Formula  Symmetry  Case  Method  Result
TiGeSi₂O₈  Immm  +1.6% (001) biaxial strain  HSE06  computed bandgap energy 3.48 eV
Fe₈RhS₈  Fmmm  -  r2SCAN  net magnetic moment μ 0.00 μB per atom
PtCo₃Ni  R3m  +1.5% [010] uniaxial strain, lateral dimensions fixed  PBEsol  mean NN distance 2.463 angstrom; distance from nickel to the closest atom in its first coordination shell 2.438 angstrom; maximum first-shell Ni–neighbour separation r_max 2.660 angstrom
Ba₆Ir₅O₁₆  Cmce  -  r2SCAN  electronic density of states N(E_F) with SO coupling 0.38 per eV per atom